When the (101) facet of iron nickel silicide FeNiSi4 in P4/mmm, No. 123 (slab: large) is calculated with RPBE, the ΔE_H (RPBE) is -0.36 eV, the ΔE_S (RPBE) is -0.86 eV and the RPBE adsorption energy difference E_ads(H) − E_ads(S) is 0.51 eV. We ran HSE06+D3 on C8H4N2S2 in P21/c and found that its shortest center-to-vertex distance in the H coordination polyhedron is 1.082 angstrom and its d_max from H to its first coordination shell is 1.082 angstrom. We ran r²SCAN+rVV10 on trizinc diantimonide (Zn3Sb2) in C2/m, No. 12 and found that its theoretical band gap with SOC is 0.00 eV. When electrons in lithium barium antimonide LiBaSb in P63/mmc, No. 194 is calculated with r²SCAN with spin–orbit coupling (remark: The undoped crystal's own electrons and holes change the coefficient by 10 μV/K or more up to 10¹⁸ per cm³ at 900 K, and the second set's often at heavier doping and lower temperature too. Those values hang on the gap, and on giving electrons and holes the same relaxation time. r2SCAN usually makes a gap too narrow. HSE06 gives these bands a gap of 1.04 eV), the maximum PF/τ at room temperature is 12 ×10¹⁰ W/(m K² s), the maximum PF/τ at 600 K is 37 ×10¹⁰ W/(m K² s) and the maximum PF/τ at 900 K is 63 ×10¹⁰ W/(m K² s). When the scandium niobium selenide ScNbSe4 in P1, No. 1 is calculated with r²SCAN+rVV10 (remark: the magnetic order is undecided), the max. atomic moment is 0.56 μ_B, the net magnetization is 0.07 T, the unsigned degree of spin polarisation at EF is 50 % and the E(lowest non-FM order) − E(FM) is 0.0 meV per magnetic atom. We ran r²SCAN+rVV10 on tellurium (Te) in C2/m, No. 12 and found that its closest Te–Te contact distance is 3.04 angstrom. We ran r2SCAN meta-GGA on kagome Bi5Ti3Cs and found that its bulk elastic modulus is 26 GPa. When C14H11NO in P21, No. 4 is calculated with r²SCAN+rVV10, the number of 2p electrons per carbon atom in filled states is 2.8, the band center ε_2p − E_VBM of occupied C states is -4.77 eV, the number of 1s electrons per hydrogen atom in filled states is 0.7, the band center ε_1s − E_VBM of occupied H states is -5.90 eV, the number of 2p electrons per oxygen atom in filled states is 4.7 and the band center ε_2p − E_VBM of occupied O states is -4.87 eV. We ran r2SCAN meta-GGA on copper(II) hexafluorozirconate (CuZrF6) in P-1, No. 2 and found that its electron effective mass along [100] is 10 m0. When the magnesium rhodium arsenide MgRhAs in P-62m, No. 189 is calculated with r2SCAN meta-GGA (remark: metallic, and in good metals electrons carry most of the heat), the K/μ is 3.17, the longitudinal elastic wave velocity (vl) is 5.18 km/s, the transverse sound velocity is 2.44 km/s, the average acoustic velocity is 2.74 km/s, the Debye temperature θD is 324 K and the minimum lattice thermal conductivity is 0.88 W/m·K. When the 119Sn Mössbauer spectrum of Ti4CoSn intermetallic in P4/mcc, No. 124 is calculated with r2SCAN meta-GGA, the Sn isomer shift δ (vs. CaSnO3 or SnO2) is 1.74 mm/s, the Mössbauer quadrupole splitting of tin is -1.17 mm/s, the EFG tensor eigenvalue Vzz for Sn is 14.1 ×10²¹ V/m² and the quadrupole asymmetry parameter for tin is 0.00. When the barium lanthanum magnesium sulfide BaLa2MgS5 in I4/mcm, No. 140 is calculated with HSE06 hybrid DFT, the theoretical Eg (direct) is 2.305 eV.